Crystal	Symmetry	Case	Functional	Result
AgSbAsO6	C2/c	-	r²SCAN	volume per atom 12 Å³ per atom
Cd2TeS	P-4m2	at 300 K	r²SCAN+rVV10	phonon thermal conductivity (κ_ph) 3.8 W/m-K; isotopically pure κ_ph 3.8 W/m-K; κ_ph with boundary scattering for 100 nm grains 2.1 W/m-K; lattice thermal diffusivity (D_lat) 2.8 mm²/s; isochoric volumetric heat capacity 1.34 MJ/(m³ K); heat-capacity-weighted phonon–phonon linewidth in per cent of frequency 2.2